First-principles data

Task: estimate the DFT (r2SCAN) result for ScZr3C2 (space group P-3m1).
Answer: colour parameter L* 63, CIELAB a* (+ red, − green) 12, b* value -4 and C* 13

Task: estimate the DFT (r2SCAN) result for Cu3Au2 (space group C2/m).
Answer: colour parameter L* 84, CIELAB a* (+ red, − green) 1, b* value 10 and C* 10

Task: estimate the DFT (r2SCAN) result for Ba2AgAu4Ga3 (space group P-4m2).
Answer: colour parameter L* 84, CIELAB a* (+ red, − green) -3, b* value 1 and C* 3

Task: estimate the DFT (r2SCAN) result for Ti2Ta3B6 (space group Cmmm).
Answer: colour parameter L* 75, CIELAB a* (+ red, − green) 1, b* value 4 and C* 4

Q: What does DFT (r2SCAN) give for LiSc2SnO (space group P4/mmm)?
A: The colour parameter L* is 69, the CIELAB a* (+ red, − green) is 2, the b* value is -1 and the C* is 2.

Q: What does DFT (r2SCAN) give for MoMnPt2 (space group P4/mmm)?
A: The colour parameter L* is 82, the CIELAB a* (+ red, − green) is 1, the b* value is -2 and the C* is 2.

Task: estimate the DFT (r2SCAN) result for Hf6PtAl2 (space group P-62m).
Answer: colour parameter L* 76, CIELAB a* (+ red, − green) -1, b* value -3 and C* 4

Q: What does DFT (r2SCAN) give for Ru3Si (space group P4/mmm)?
A: The colour parameter L* is 81, the CIELAB a* (+ red, − green) is 7 and the b* value is -4.

Q: What does DFT (r2SCAN) give for Sc8P4Se3 (space group C2/m)?
A: The colour parameter L* is 60, the CIELAB a* (+ red, − green) is 2, the b* value is -6 and the C* is 7.

Q: What does DFT (r2SCAN) give for La2Ni4Zn5 (space group Fmmm)?
A: The colour parameter L* is 77, the CIELAB a* (+ red, − green) is 1, the b* value is -2 and the C* is 2.

Q: What does DFT (r2SCAN) give for Pt2RhGe (space group Fmmm)?
A: The colour parameter L* is 81, the CIELAB a* (+ red, − green) is 0.00, the b* value is 0.00 and the C* is 0.00.

Task: estimate the DFT (r2SCAN) result for ScHfP2 (space group I41/amd).
Answer: colour parameter L* 64, CIELAB a* (+ red, − green) -2, b* value -4 and C* 5

Q: What does r2SCAN+rVV10 give for HfSnSe4 (space group P2/m)?
A: The colour parameter L* is 64, the CIELAB a* (+ red, − green) is 1, the b* value is 6 and the C* is 6.

Q: What does DFT (r2SCAN) give for Sc3CS2 (space group C2/m)?
A: The colour parameter L* is 60, the CIELAB a* (+ red, − green) is -10, the b* value is -5 and the C* is 11.

Task: estimate the DFT (r2SCAN) result for Sc2Se (space group C2/m).
Answer: colour parameter L* 70, CIELAB a* (+ red, − green) -1, b* value 5 and C* 6

Q: What does DFT (r2SCAN) give for YRh4Ge6 (space group I-42m)?
A: The colour parameter L* is 76, the CIELAB a* (+ red, − green) is -2, the b* value is 1 and the C* is 2.

Q: What does DFT (r2SCAN) give for Y3Mg2Zr2 (space group Cmmm)?
A: The colour parameter L* is 79, the CIELAB a* (+ red, − green) is 1, the b* value is 1 and the C* is 1.